| formula | functional | electron barrier [eV] |
|---|---|---|
| Mo (110)/K-terminated KMgF3 (001) (cubic perovskite structure) | r²SCAN+rVV10 with HSE06 band edges | 5.35 |